crystal & space group & case & functional & remark & result \\
\hline
Fe$_2$P$_2$O$_7$·2H$_2$O & P2$_1$/c, no. 14 & - & r2SCAN+U & - & Fe 3d PDOS per atom integrated over occupied states 6.2; centre of gravity of the occupied Fe 3d states with respect to the top of the valence band -3.29 eV; H 1s PDOS per atom integrated over occupied states 0.3; centre of gravity of the occupied H 1s states with respect to the top of the valence band -8.79 eV; P 3p PDOS per atom integrated over occupied states 1.1; centre of gravity of the occupied P 3p states with respect to the top of the valence band -7.21 eV \\
InP/In$_{0.625}$Ga$_{0.375}$As$_{0.4375}$P$_{0.5625}$ heterojunction grown on InP(001) & - & - & HSE06 + spin-orbit coupling & - & conduction band offset (In$_{0.625}$Ga$_{0.375}$As$_{0.4375}$P$_{0.5625}$ relative to InP) -0.109 eV; valence band offset (InP relative to In$_{0.625}$Ga$_{0.375}$As$_{0.4375}$P$_{0.5625}$) -0.268 eV; theoretical bandgap of InP 1.384 eV; theoretical bandgap of In$_{0.625}$Ga$_{0.375}$As$_{0.4375}$P$_{0.5625}$ 1.007 eV \\
Cu$_2$SiSeS$_2$ & Imm2, no. 44 & at 600 K & r2SCAN & - & median mean free path of heat-carrying phonons 57 nm; median heat-carrier speed 2.6 km s⁻¹; τ$_{median}$ of heat-conducting phonons 19 ps \\
BaW4O12 & Im-3m & - & r2SCAN+U & - & μ$_{0M}$ 0.020 T; DOS spin polarization at E$_F$ 2 % \\
Ga4SbAs3 & P-43m & Sb on Ga's site & DD-RSH-CAM & further charges may be stable & zero-phonon line for hole capture in charge state +1 0.58 eV; Franck-Condon shift d$_{FC}$ for capture of a hole by a center of charge +1 0.28 eV; mean energy of the phonons coupled to hole capture by a centre of charge +1 20 meV; lower bound on the HR factor for hole capture at charge +1 14.0; classical hole capture barrier from the configuration coordinate diagram (initial charge +1) 0.08 eV; emission maximum assuming radiative hole capture by a center of charge +1 0.29 eV \\
C$_{10}$H$_{18}$O$_4$Pb & P$\bar{1}$, no. 2 & - & r2SCAN+rVV10 & - & m$_h$* (∥ b) 1.1 m₀; m*$_h$,a 32 m₀ \\
Co$_2$Zr$_3$Ge$_3$ & Cmcm, no. 63 & - & r2SCAN & - & ⟨q$_{Bader}$⟩(Zr) 1.43 e; ⟨q$_{Bader}$⟩(Co) -0.51 e; ⟨q$_{Bader}$⟩(Ge) -1.09 e \\
ScPr$_2$Cs$_3$Se$_6$ & C2/m, no. 12 & - & r2SCAN+rVV10 & - & m*$_h$,a 0.56 m₀; m$_h$* (∥ b) 0.60 m₀; hole effective mass m$_h$* normal to the (001) plane 3.9 m₀ \\